Computed values

Compound & Symmetry & Theory & Result \\
\hline
CsLiZrS$_3$ & Cmcm & DFT-r2SCAN & hole effective mass along [100] 0.32 m_0; hole effective mass along the c axis 0.74 m_0; hole effective mass along the b axis 11 m_0 \\
MgCr$_2$O$_7$ & P2$_1$ & DFT-r2SCAN & hole effective mass m$_h$* at 7° from the (100) normal 7.2 m_0; hole effective mass along the b axis 7.3 m_0; effective mass of holes at 7° to the c-axis 26 m_0 \\
Ba$_2$Te$_3$ & P-1 & r2SCAN+rVV10 & hole effective mass m$_h$* at 14° to the [1−11] axis 0.39 m_0; hole effective mass m$_h$* at 21° to the [11−1] axis 1.0 m_0; hole effective mass m$_h$* at 7° to the [1−1−1] axis 3.0 m_0 \\
Sn$_2$IF$_3$ & C222$_1$ & DFT-r2SCAN & hole effective mass along [100] 0.51 m_0; hole effective mass along the c axis 0.90 m_0; hole effective mass along the b axis 1.7 m_0 \\
KTl3Br4 & Cmmm & r2SCAN+rVV10 & hole effective mass along the c axis 0.41 m_0; hole effective mass along the b axis 0.42 m_0; hole effective mass along [100] 0.42 m_0 \\
IrS$_2$Br & R-3m & DFT-r2SCAN & in-plane (ab) hole effective mass 0.95 m_0; hole effective mass along the c axis 0.73 m_0 \\
Cs$_3$K$_2$AuAs$_2$ & R-3m & r2SCAN+rVV10 & in-plane (ab) hole effective mass 2.0 m_0; hole effective mass along the c axis 0.91 m_0 \\
Ag$_3$Br$_2$Cl & P3m1 & r2SCAN+rVV10 & in-plane (ab) hole effective mass 1.1 m_0; hole effective mass along the c axis 3.3 m_0 \\
CaZn$_2$(O$_2$)(PO$_4$)$_2$ & Pbcn & DFT-r2SCAN & hole effective mass along the c axis 7.7 m_0; hole effective mass along the b axis 8.7 m_0; hole effective mass along [100] 23 m_0 \\
Co6OF11 & C2 & r2SCAN+U & hole effective mass m$_h$* at 5° from the (100) normal 17 m_0; hole effective mass along the b axis 18 m_0; effective mass of holes at 5° to the c-axis 34 m_0 \\
Rb4Y3PuTe8 & R-3m & r2SCAN+rVV10 & in-plane (ab) hole effective mass 0.67 m_0; hole effective mass along the c axis 7.6 m_0 \\
RbTl2MnCl5 & I4/mcm & r2SCAN+U+rVV10 & in-plane (ab) hole effective mass 0.67 m_0 \\
Na$_2$HfTe$_3$O$_{12}$ & R-3m & DFT-r2SCAN & in-plane (ab) hole effective mass 5.3 m_0; hole effective mass along the c axis 1.6 m_0 \\
Hg$_3$SiS$_2$F$_6$ & P-3m1 & r2SCAN+rVV10 & in-plane (ab) hole effective mass 3.1 m_0; hole effective mass along the c axis 13 m_0 \\
Li$_3$GeF$_7$ & Cm & DFT-r2SCAN & m*$_h$ (∥ [101]) 29 m_0 \\
FrSm2CuS4 & Cmcm & r2SCAN+rVV10 & hole effective mass along [100] 1.2 m_0; hole effective mass along the c axis 3.1 m_0; hole effective mass along the b axis 4.7 m_0 \\
Hg$_2$PuCl$_8$ & P-1 & r2SCAN+rVV10 & hole effective mass m$_h$* at 7° from the (100) normal 2.0 m_0; hole effective mass m$_h$* at 19° to the [01−1] axis 4.3 m_0; hole effective mass m$_h$* at 12° to the [011] axis 6.7 m_0 \\
Na3Er2TmO6 & C2/m & DFT-r2SCAN & hole effective mass along the b axis 2.2 m_0; hole effective mass along [100] 2.2 m_0; hole effective mass perpendicular to the ab plane 4.3 m_0 \\
Ca$_2$CuO$_2$Br & R-3m & DFT-r2SCAN & in-plane (ab) hole effective mass 16 m_0 \\
C$_5$H$_8$Cl$_3$MnNO & P2$_1$/c & r2SCAN+rVV10 & hole effective mass along the b axis 2.1 m_0; m$_h$* (14° from c*) 47 m_0 \\
KTlMoCl$_6$ & P-31c & r2SCAN+U+rVV10 & in-plane (ab) hole effective mass 2.6 m_0; hole effective mass along the c axis 4.7 m_0 \\
CsRb2CdCl5 & I4/mcm & r2SCAN+rVV10 & in-plane (ab) hole effective mass 15 m_0; hole effective mass along the c axis 3.2 m_0 \\
CaLaMgTaO$_6$ & Pc & DFT-r2SCAN & hole effective mass m$_h$* at 27° to the [101] axis 5.2 m_0; hole effective mass m$_h$* at 9° to the [10−1] axis 8.4 m_0; hole effective mass along the b axis 10 m_0 \\
RbCaLaBr$_6$ & P-31c & r2SCAN+rVV10 & in-plane (ab) hole effective mass 13 m_0; hole effective mass along the c axis 2.2 m_0 \\